With r2SCAN meta-GGA, we obtain for SnY6As3S2 (C2/m) a nearest neighbours (Y–As) of 2.83 Å, a nearest neighbours (Y–S) of 2.83 Å and a nearest neighbours (Y–Sn) of 2.97 Å.
Calculations on V3B3C(001) (Cmcm) (5.9 Å thick) with optB88-vdW yield a density of states within about 0.2 eV of the Fermi level of 0.551 states/eV per atom.
With r2SCAN meta-GGA, we obtain for CaCuIn5 (P4/mmm) a mean Bader charge (Ca) of 1.29 e, a mean Bader charge (Cu) of -0.39 e and a mean Bader charge (In) of -0.18 e.
Calculations on CrCaO3 (Pnma) with r2SCAN meta-GGA yield a volume of 10.4 Å³ per atom.
Calculations on Ti(0001)/ScAlN2(100) [wurtzite (11-20)] with r2SCAN+rVV10 (remark: this method failed a lab check: work of separation) yield a work of separation of 4.01 J/m².
Calculations on mobile electrons in BeK4As2 (R-3m) with HSE06 + SOC yield a Seebeck coefficient at 900 K (doping 1e+18 per cm³) of -475 μV/K, a Seebeck coefficient at 900 K (doping 1e+19 per cm³) of -280 μV/K and a Seebeck coefficient at 900 K (doping 1e+20 per cm³) of -113 μV/K.
Calculations on MgMnTiP3O12 (Cc) with PBEsol+U yield a static dielectric constant of 11.1.
Calculations on CsZn2ScBr8 (R-3) with r2SCAN+rVV10 yield a distance to the next valence band of 0.00 eV.
With r2SCAN meta-GGA, we obtain for A-type Eu2O3 (P-3m1) a mean phonon frequency (Eu) of 137 cm-1 and a mean phonon frequency (O) of 352 cm-1.
Calculations on MgMn2S4 (I41/amd) with r2SCAN meta-GGA yield a states at the Fermi level per eV per atom of its element (Mn 3d) of 0.35 and a states at the Fermi level per eV per atom of its element (S 3p) of 0.27.
With r2SCAN meta-GGA, we obtain for Pt7TiCa2P3 (I-4m2) a field gradient Vzz (Ca) of -0.69 ×10²¹ V/m², a field gradient's asymmetry (Ca) of 0.56, a quadrupole coupling size (Ca) of 0.680 MHz, a highest NQR line (Ca) of 0.141 MHz, a field gradient Vzz (Ti) of 0.37 ×10²¹ V/m² and a field gradient's asymmetry (Ti) of 0.00.
Calculations on Ni12CoSb3 (P4/mmm) with r2SCAN meta-GGA yield a sizes of spin moments (with spin-orbit coupling, Co) of 2.11 μB and a net spin moment (with spin-orbit coupling) of 4.16 μB per formula unit.
With r2SCAN meta-GGA, we obtain for Ir3NiO6 (P2/m) a magnetic moment of 0.16 μB per atom.
With r2SCAN meta-GGA, we obtain for Pt3Fe2W (P4/mmm) a nearest neighbours (Fe–Pt) of 2.68 Å and a nearest neighbours (W–W) of 2.73 Å.
Calculations on Ca2Ga3 (Fdd2) with r2SCAN meta-GGA yield a field gradient Vzz (Ca) of -0.57 ×10²¹ V/m², a field gradient's asymmetry (Ca) of 0.78, a quadrupole coupling size (Ca) of 0.561 MHz and a highest NQR line (Ca) of 0.112 MHz.
With r2SCAN with HSE06 band edges, we obtain for Mg vacancy in Mg2GeS4 (Pnma) (site 4c at 0.23 0.25 0.5) (remark: further charges may be stable) a unpaired electrons (charge +2) of 0.00, a unpaired electrons (charge 0) of 0.00, a unpaired electrons (charge -1) of 1 and a unpaired electrons (charge -2) of 0.00.